Computed values

compound  space group  theory  remark  formation energy from the elements [eV/atom]  experiment
Ta6PdAu  Pm-3  DFT (r2SCAN)  -  -0.11  -
Ba₂Co₂Ge₂N  P1̄  DFT (r2SCAN)  -  -0.50  -
C11H8Fe2O8S3  P-1  r²SCAN+rVV10  -  -0.46  -
TlSeS  P21/c  DFT (r2SCAN)  -  -0.08  -
HfPdAu  I4mm  RPA@PBEsol  doubtful: it includes the strain energy of another functional's geometry  -0.80  -
BaZrN₂  I4̄2d  DFT (r2SCAN)  -  -1.50  -
β-HgS  -  TM  doubtful: it includes the strain energy of another functional's geometry  -0.12  formation enthalpy -53.6 kJ/mol (metacinnabar, 298 K)
La₂Co₂Ru  C2/m  DFT (r2SCAN)  -  0.10  -